{"compound": "Ga4Y", "space_group": "P2_1/m", "method": "PET-OMat-S (machine-learned potential)", "volume of the unit cell [Å³]": 202.0, "number of formula units Z": 2}